First-principles data

GGA-PBEsol gives rock-salt ScN (space group Fm-3m) a unit-cell volume (Z = 4) of 89.47 Å³ and a volume per atom of 11.18 Å³.
r²SCAN gives Hg2Cd3S4Se (space group R3m) a unit-cell volume (hexagonal axes) of 789.6 Å³, a number of atoms in the cell of 30 and a volume per atom of 26.32 Å³.
r²SCAN gives rhombohedral Mg8Au6Zn (space group #148) a unit-cell volume (hexagonal axes, 45 atoms) of 881.5 Å³.
MACE-MPA-0 (machine-learned potential) predicts that NaSrAs (space group F-43m) has a unit-cell volume (12 atoms) of 367.0 Å³.